Calculated properties

| Compound | Space group | Theory | Constant-volume heat capacity (Cv, 50 K) [J/(mol K)] | Constant-volume heat capacity (Cv, 100 K) [J/(mol K)] | Constant-volume heat capacity (Cv, 200 K) [J/(mol K)] | Constant-volume heat capacity (Cv, 298 K) [J/(mol K)] | Constant-volume heat capacity (Cv, 600 K) [J/(mol K)] | Constant-volume heat capacity (Cv, 1000 K) [J/(mol K)] |
|---|---|---|---|---|---|---|---|---|
| Co₃FeYB | P6/mmm | DFT (r2SCAN) | 25.8 | 73.2 | 115.8 | 131.4 | 144.6 | 147.6 |
| TiO(IO3)2 | Cmc21 | r2SCAN+rVV10 | 36 | 86 | 153 | 189 | 230 | 242 |